formula; space group; method; states at the Fermi level per eV per atom of its element (Y 4d); states at the Fermi level per eV per atom of its element (Pd 4d); states at the Fermi level per eV per atom of its element (Si 3p)
YPd5Si; P4/mmm; r2SCAN; 0.15; 0.049; 0.13